Calculated properties

Tc7V [No. 187]; r2SCAN; unit cell volume (8 atoms): 113.2 Å³
Sc4AsSb2Bi [P2/m]; r2SCAN; unit cell volume (8 atoms): 196.6 Å³; volume per atom: 24.58 Å³
CuBa2LiO4 [No. 123]; HSE06; unit cell volume: 121.1 Å³; number of atoms in the cell: 8; volume per atom: 15.14 Å³
Mg5SeS4 [I4/mmm]; HSE06; unit cell volume (20 atoms): 362.6 Å³
YScO3 [Pnma]; PBEsol; unit cell volume (Z = 4): 241.1 Å³
Ag2CsI3 [No. 63]; r²SCAN+rVV10; unit cell volume: 936.2 Å³; number of formula units Z: 4
Zr5Sb3Se [P63/mcm]; r2SCAN; unit cell volume (18 atoms): 387.7 Å³
rhombohedral potassium niobate; PET-OMat-S (machine-learned potential); unit cell volume (hexagonal axes): 205.5 Å³; number of atoms in the cell: 15
NiScLiGe [No. 216]; mBEEF; unit cell volume: 216.9 Å³; number of formula units Z: 4
TiIr3Al8 [Cmmm]; PBE; unit cell volume: 435.2 Å³; number of atoms in the cell: 24
Mo3W2Ta3 [No. 47]; PBEsol; unit cell volume (Z = 1): 129.4 Å³
rock-salt aluminum arsenide [No. 225]; r2SCAN; unit cell volume (8 atoms): 145.5 Å³; volume per atom: 18.19 Å³
Ca4ZrN4 [P-1]; r2SCAN; unit cell volume: 304.7 Å³; number of atoms in the cell: 18
PbSn3S3Se [No. 8]; PET-OMat-S (machine-learned potential); unit cell volume: 423.2 Å³; number of formula units Z: 2
GeO2 (germanium dioxide) [No. 4]; PBEsol (remark: doubtful); unit cell volume (12 atoms): 195.8 Å³
C18H30Cl2O2P2PtS2 [No. 2]; r²SCAN+rVV10; unit cell volume (57 atoms): 558.6 Å³